Na2Li2CaBi2 [#166] by HSE06 => calculated band gap 0.9 eV
BiZrO4 [P-1] by r²SCAN => calculated band gap 1.5 eV
CsRbLa2Si2O8 [#4] by HSE06 => calculated band gap 6.4 eV
Fr2ScInI6 [#225] by DD-RSH-CAM => calculated band gap 3.6 eV
Fe4CoPt3 [P4/mmm] by PBEsol+DMFT => calculated band gap 0.0 eV
CdS0.5Se0.5 [#186], configurationally random alloy by HSE06 => calculated band gap 1.9 eV
Cd3SbCl3 [Pm] by PBEsol+D3(BJ) => calculated band gap 0.4 eV
Na2LiGaBr4 [#74] by HSE06 => calculated band gap 3.8 eV
RbGaI2 [#166] by r2SCAN+rVV10 => calculated band gap 2.9 eV
Na4AgBr5 [R-3m] by HSE06 => calculated band gap 4.0 eV
SnGeSi4 [I-4m2], -2.25% biaxial strain in the (001) plane, other dimensions held by LDA (remark: doubtful: the gap is so narrow that the bands may be crossed or inverted) => calculated band gap 0.1 eV
Sr18Fe6Ru3O34 [C2/m] by HSE06 => calculated band gap 0.7 eV
LuScSe4 [#99], 1/1 superlattice by HSE06 => calculated band gap 0.0 eV
Y2SnGe [#38], 1/1 superlattice by HSE06 => calculated band gap 0.0 eV
half-Heusler NbRuSb [#216] by HSE06 => calculated band gap 1.0 eV
TiNi3 [#139] by HSE06 => calculated band gap 0.0 eV